## molybdenum(IV) oxide (MoO₂) in Pnma, No. 62
Boltzmann equation in the hybrid HSE06 results
coherence fraction κ_C/κ_L at 300 K (HSE06, BTE): 1.83 %
ratio of maximum to minimum directional lattice thermal conductivity at 300 K from the Boltzmann transport equation with HSE06: 1.63
κ_L along the lowest-κ_L direction (HSE06, 300 K): 16.82 W/m-K
mean relative phonon linewidth at 300 K (BTE, HSE06): 0.60 %
average κ_L at 300 K (HSE06, BTE): 22.29 W/m-K